First-principles data

r2SCAN meta-GGA run on Ba3HfNb4O15 [No. 100] finished: electron DOS mass mde = 3.2 m0, effective density of states for electrons at T = 300 K = 1.4e+20 cm⁻³, energy distance from the lowest conduction band to the next = 0.00 eV, hole effective mass = 0.81 m0, hole density-of-states effective mass = 4.3 m0, NV (300 K) = 2.3e+20 cm⁻³
r²SCAN+rVV10 run on C7H7Cl2N [No. 14] finished: electron DOS mass mde = 8.6 m0, effective density of states for electrons at T = 300 K = 6.3e+20 cm⁻³, energy distance from the lowest conduction band to the next = 0.00 eV, hole effective mass = 5.0 m0, hole density-of-states effective mass = 6.6 m0, NV (300 K) = 4.3e+20 cm⁻³
r²SCAN+rVV10 run on K2AcNpS4 [No. 10] finished: electron DOS mass mde = 1.3 m0, effective density of states for electrons at T = 300 K = 3.6e+19 cm⁻³, energy separation to the next conduction band of the same spin = 0.06 eV, hole effective mass = 3.3 m0, hole density-of-states effective mass = 3.4 m0, NV (300 K) = 1.6e+20 cm⁻³
r²SCAN+rVV10 run on Rb2PuI2Cl4 [No. 12] finished: electron DOS mass mde = 10 m0, effective density of states for electrons at T = 300 K = 8.2e+20 cm⁻³, energy separation to the next conduction band of the same spin = 0.24 eV, hole effective mass = 3.6 m0, hole density-of-states effective mass = 4.3 m0, NV (300 K) = 2.2e+20 cm⁻³
r2SCAN meta-GGA run on CaMgRuH6 [No. 216] finished: electron DOS mass mde = 1.5 m0, effective density of states for electrons at T = 300 K = 4.6e+19 cm⁻³, energy distance from the lowest conduction band to the next = 2.21 eV, hole effective mass = 7.7 m0, hole density-of-states effective mass = 31 m0, NV (300 K) = 4.3e+21 cm⁻³
r2SCAN meta-GGA run on K2PtPu3O12 [No. 1] finished: electron DOS mass mde = 2.9 m0, effective density of states for electrons at T = 300 K = 1.3e+20 cm⁻³, energy separation to the next conduction band of the same spin = 0.16 eV, ΔE from CBM to opposite-spin CBM = 0.20 eV, hole effective mass = 2.3 m0, hole density-of-states effective mass = 5.6 m0
r2SCAN meta-GGA run on BaCuCrSe3 [No. 11] finished: electron DOS mass mde = 4.0 m0, effective density of states for electrons at T = 300 K = 2e+20 cm⁻³, energy separation to the next conduction band of the same spin = 0.00 eV, hole effective mass = 0.94 m0, hole density-of-states effective mass = 2.1 m0, NV (300 K) = 7.8e+19 cm⁻³
r²SCAN+U run on BaCr2(SeO3)4 [No. 2] finished: electron DOS mass mde = 2.1 m0, effective density of states for electrons at T = 300 K = 7.5e+19 cm⁻³, energy separation to the next conduction band of the same spin = 0.14 eV, hole effective mass = 7.8 m0, hole density-of-states effective mass = 5.5 m0, NV (300 K) = 3.3e+20 cm⁻³
r²SCAN+rVV10 run on KTl2PrI6 [No. 146] finished: electron DOS mass mde = 5.4 m0, effective density of states for electrons at T = 300 K = 3.2e+20 cm⁻³, energy distance from the lowest conduction band to the next = 0.00 eV, hole effective mass = 1.3 m0, hole density-of-states effective mass = 1.2 m0, NV (300 K) = 3.4e+19 cm⁻³